DFT results

## elpasolite Cs₂NaInF₆
r2SCAN meta-GGA results
average QTAIM atomic volume of Cs: 31.6 Å³
average QTAIM atomic volume of Na: 8.4 Å³
average QTAIM atomic volume of In: 11.0 Å³
average QTAIM atomic volume of F: 15.5 Å³

## NdIrSi (P2₁3)
r2SCAN meta-GGA results
average QTAIM atomic volume of Nd: 20.1 Å³
average QTAIM atomic volume of Ir: 29.6 Å³
average QTAIM atomic volume of Si: 13.8 Å³

## Yb₄Os₇Ge₆ (Im3̄m)
r2SCAN meta-GGA results
average QTAIM atomic volume of Yb: 13.2 Å³
average QTAIM atomic volume of Os: 19.3 Å³
average QTAIM atomic volume of Ge: 15.9 Å³

## Sr2YF8 (P-1)
r2SCAN meta-GGA results
average QTAIM atomic volume of Sr: 15.5 Å³
average QTAIM atomic volume of Y: 12.1 Å³
average QTAIM atomic volume of F: 13.5 Å³